According to GGA-PBEsol, Al3GaN3P (Cm) has a unit-cell volume (Z = 2) of 204.6 Å³ and a volume per atom of 12.79 Å³.